DFT results

[r2SCAN+U] Gd3BiTi4O14 (space group P21), temperature: 300: share of the heat-carrying phonons' scattering that is by four-phonon collisions at 300 K by the Boltzmann equation in r2SCAN+U = 6.5 %, free path beyond which half of the heat is carried at 300 K by the Boltzmann equation in r2SCAN+U = 44.0 nm